Computed values

When the (110) surface of Ta3MoN4 (P2/m) (7.5 Å film) is calculated with DFT-HSE06 (remark: doubtful: it includes the strain energy of another functional's geometry), the surface energy is 2.5 J/m2. We ran DFT-r2SCAN on Hf3TiNi2 (3 1 1) (Fd-3m, no. 227) (spin-restricted) and found that its surface energy is 2.2 J/m2. We ran DFT-r2SCAN on β-iron disilicide (2 1 1) (spin-restricted) and found that its surface energy is 2.2 J/m2. We ran DFT-r2SCAN on AlRhO3 (0001) (P63/mmc, no. 194) (a half-occupied layer of AlO termination above O) and found that its surface energy is 1.9 J/m2. We ran DFT-r2SCAN on the (11-23) surface of KTiTe2 (R-3m) and found that its surface energy is 0.3 J/m2. When MgHgTe2 (11-20) (R-3m, no. 166) is calculated with r²SCAN+rVV10, the surface energy is 0.3 J/m2. We ran DFT-r2SCAN on tetragonal magnesium manganite (0 0 1) (a different cut) and found that its surface energy is 0.9 J/m2. When Ta2MoCo9 (0001) (P-3m1, no. 164) (film thickness 18.6 Å) is calculated with DFT-r2SCAN, the surface energy is 3.0 J/m2. We ran DFT-r2SCAN on lead(II) oxide (10-11) (R3, no. 146) (remark: may be polar) and found that its surface energy is 0.5 J/m2. We ran DFT-PBEsol on ZrTi3 (11-22) (P63/mmc, no. 194) and found that its surface energy is 2.1 J/m2. When In3GaP4 (2 1 0) (P-43m, no. 215) is calculated with DFT-r2SCAN, the surface energy is 1.0 J/m2. When the (0001) surface of Al2Ti3Se8Br2 (R-3m) is calculated with r²SCAN+rVV10, the surface energy is 0.1 J/m2. When Sc4RhPd2Ag (10-10) (R-3m, no. 166) (film thickness 4.0 Å) is calculated with SevenNet-0 (machine-learned potential), the surface energy is 1.2 J/m2. When Sr2Mn2OSe2F2 (1 1 8) (I4/mmm, no. 139) is calculated with DFT-r2SCAN, the surface energy is 0.7 J/m2. We ran DFT-r2SCAN on Ca5P8 (1 3 1) (C2/m, no. 12) (P termination above P and Ca5P4) and found that its surface energy is 0.7 J/m2. When MgZn3S4 (0 1 0) (Cm, no. 8) (film thickness 7.7 Å) is calculated with PET-OMAD-S (machine-learned potential), the surface energy is 0.5 J/m2. When Ca4Au5Ge3 (11-21) (P-6m2, no. 187) is calculated with DFT-r2SCAN, the surface energy is 0.8 J/m2. We ran r²SCAN+rVV10 on InGeSe (0001) (R-3m, no. 166) and found that its surface energy is 0.1 J/m2. When the (0001) surface of KNa11Al4F24 (R3) is calculated with DFT-r2SCAN (remark: may be polar), the surface energy is 0.9 J/m2. When NbVFe2 (1 1 0) (P4/mmm, no. 123) (film thickness 3.9 Å) is calculated with DFT (LDA) (remark: doubtful: it includes the strain energy of another functional's geometry), the surface energy is 3.1 J/m2. We ran DFT-r2SCAN on the (5-3-22) surface of Li12Ag6In (R-3) and found that its surface energy is 0.7 J/m2. We ran DFT-r2SCAN on Tl2Hf5TaSb3S18 (0001) (P321, no. 150) (remark: may be polar) and found that its surface energy is 0.1 J/m2. We ran DFT-r2SCAN on Ta11PdSi24 (0 1 0) (C2, no. 5) and found that its surface energy is 2.1 J/m2. We ran DFT-r2SCAN on YSc2Zr2N5 (10-17) (R-3m, no. 166) and found that its surface energy is 1.7 J/m2. We ran r²SCAN+rVV10 on LiSrBi (0 1 3) (Pnma, no. 62) and found that its surface energy is 0.7 J/m2. We ran DFT-HSE06 on La2Sc2Ge2N (1 0 0) (I4/mmm, no. 139) (film thickness 6.5 Å) (remark: doubtful: it includes the strain energy of another functional's geometry) and found that its surface energy is 1.5 J/m2. We ran DFT-r2SCAN on Pd5Se4 (1 1 0) (I4/m, no. 87) and found that its surface energy is 0.3 J/m2. We ran DFT-r2SCAN on Fe7Co4Ga (0 0 1) (P-1, no. 2) and found that its surface energy is 2.3 J/m2. When C40 tungsten disilicide (10-12) is calculated with DFT-r2SCAN, the surface energy is 2.0 J/m2. We ran DFT-r2SCAN on the (0001) surface of Pr6IrO12 (R-3) and found that its surface energy is 0.8 J/m2. When the (210) surface of Mg3ZnS4 (Pmn21) is calculated with DFT-r2SCAN, the surface energy is 0.6 J/m2. When Zr6As2O (1 0 0) (C2/m, no. 12) is calculated with DFT-PBEsol, the surface energy is 1.9 J/m2.